First-principles data

Ba₃In₂Ge₂(100) in Immm, orthorhombic, 6.7 Å film by WC → work function 2.23 eV
Ba₂Mg₆In(100) in C2/m, monoclinic, 5.3 Å film by optB88-vdW → work function 2.73 eV